Q: What does GGA-PBEsol give for Be2Si (space group Fm-3m)?
A: The minimum optical phonon frequency ω_min at the Γ point (imaginary modes negative) is 370.5 1/cm.

Q: What does r2SCAN+rVV10 give for Ba2ZnN2(110)/rhombohedral Al2O3(01-12)?
A: The work of separation W_sep is 1.03 J m⁻², the shortest interatomic distance across the interface is 1.91 Å and the interface dipole Δ is -2.16 eV.

Task: estimate the r2SCAN shifted to the HSE06 gap + spin-orbit coupling result for Pb3MgCl8 (space group R-3m).
Answer: n∞ 2.00, clamped-ion dielectric permittivity ε(∞) 3.99, index of refraction at 589 nm 2.07, long-wavelength birefringence 0.119, birefringence value (Δn) at λ = 589 nm 0.134 and Abbe value 18

Q: What does r2SCAN+rVV10 give for Rb4CdPu3S8 (space group R-3m)?
A: The μ_Pu is 4.51 μB.

Q: What does WC give for LaAuOS (space group Cmme)?
A: The minimum optical phonon frequency ω_min at the Γ point (imaginary modes negative) is 29.79 1/cm.

Task: estimate the r²SCAN result for La2Pt6Sn (space group C2/m).
Answer: DOS at the Fermi level (SOC included) 0.40 per eV per atom

Q: What does HSE06 give for Ca3VN3 (space group Cmcm)?
A: The calculated band gap is 1.89 eV.

Task: estimate the HSE06 result for NdIrSi3 (space group I4mm).
Answer: 300 K thermoelectric power (TEP) without doping 4 μV K⁻¹, 600 K thermoelectric power (TEP) without doping 7 μV K⁻¹ and 900 K thermoelectric power (TEP) without doping 8 μV K⁻¹

Task: estimate the LAK result for TiRuZnSn (space group I-4m2).
Answer: V/N 16.5 Å3/atom

Q: What does r2SCAN+U give for melanothallite (Cu2OCl2)?
A: The bulk modulus is 42 GPa.

Q: What does r²SCAN give for ScIrPt2 (space group P4/mmm)?
A: The 11 component of the elastic stiffness tensor in Voigt notation is 357 GPa, the 12 component of the elastic stiffness tensor in Voigt notation is 174 GPa, the 13 component of the elastic stiffness tensor in Voigt notation is 172 GPa, the 33 component of the elastic stiffness tensor in Voigt notation is 370 GPa, the 44 component of the elastic stiffness tensor in Voigt notation is 158 GPa and the 66 component of the elastic stiffness tensor in Voigt notation is 149 GPa.

Q: What does r2SCAN+D4 give for CuInSiS4 (space group I-4) (-0.5% biaxial strain in the (001) plane)?
A: The strain energy is 0.145 meV/atom and the average in-plane stress (tensile positive) is -0.220 GPa.

Q: What does r2SCAN+rVV10 with HSE06 band edges give for Ru(0001) on a corundum-type Ga2O3(01−12) substrate?
A: The ΦBn is 1.60 eV.

Task: estimate the r2SCAN+rVV10 result for ScSnSbS5 (space group C2/m).
Answer: E_form -0.95 eV per atom

Q: What does r2SCAN+rVV10 with HSE06 band edges give for nickel replacing indium (Ni_In) in AgInTe2 (space group I-42d)?
A: The (0/-1) acceptor level above the valence band is 0.38 eV and the (0/-1) acceptor level below the conduction band is 0.61 eV.

Q: What does GGA-PBEsol give for MgB2GeN4 (space group I-42m) (-2.4% uniaxial strain along [100]) (remark: without LO-TO splitting)?
A: The highest-frequency Γ mode without LO–TO splitting is 929 1/cm.

Task: estimate the r²SCAN result for TiPtGa (space group P63/mmc).
Answer: L* (CIELAB colour) 78, CIELAB a* -1, b* value 5 and chroma C* 5

Task: estimate the r²SCAN result for Ti2NiPtSn2 (space group Pm).
Answer: calculated minimum direct band gap with spin-orbit coupling 0.52 eV

Task: estimate the HSE06 result for HfTaMoO6 (space group P-31c).
Answer: clamped-ion dielectric permittivity ε(∞) 4.94, real part of the refractive index 2.22, refractive index anisotropy (Δn) 0.149, R (below Eg) 0.144 and electronic polarizability αe 14.7 Å³ per formula unit

Task: estimate the r²SCAN result for SrLa3 (space group P4/mmm).
Answer: magnetic moment per atom 0.00 Bohr magnetons per atom

Q: What does r2SCAN+rVV10 give for MgGeP2(001)/AlGaAs2(001) [zincblende (100)]?
A: The shortest interatomic distance across the interface is 2.37 Å.

Q: What does HSE06 give for Ni(OH)F (space group R3m)?
A: The calculated direct gap Eg^dir is 5.38 eV.

Q: What does r²SCAN give for Ca4MgZn5 (space group P4/mmm)?
A: The worst-axis ρ0λ is 11.4 ×10⁻¹⁶ Ω m².

Task: estimate the r²SCAN result for AuSbF6 (space group Fm-3m).
Answer: V/N 20.8 Å3/atom

Q: What does r2SCAN with HSE06 band edges give for Sc3Si5 on Ge(001)?
A: The ΦBn is 0.210 eV and the ΦBp is 0.442 eV.

Task: estimate the r²SCAN result for Mn2Pd6B (space group P4/mmm).
Answer: L* (CIELAB colour) 84, CIELAB a* -2, b* value 6 and chroma C* 6

Q: What does r²SCAN give for ZrFe2Si2 (space group I4/mmm)?
A: The worst-axis ρ0λ is 33.0 ×10⁻¹⁶ Ω m².

Q: What does rev-vdW-DF2 give for Mo3Ru2Cu3 (space group P-4m2)?
A: The near-Fermi-level density of states (DOS, window half-width ≈ 0.2 eV) is 0.827 states/eV per atom.

Q: What does r²SCAN give for Ce3CI5 (space group P-1)?
A: The magnetic moment per atom is 0.00 Bohr magnetons per atom.

Q: What does r2SCAN+rVV10 give for CsSc16Hf12B6S24 (space group P2/m)?
A: The V/N is 17.9 Å3/atom.

Q: What does r2SCAN+rVV10 give for Cs2TmNpSe4 (space group P2/m)?
A: The E_form is -1.91 eV per atom.

Task: estimate the TASK result for double perovskite Sr2AlTaO6 (space group Fm-3m) (-1% uniaxial strain along [110]).
Answer: median photon energy of the optical transitions 11.24 eV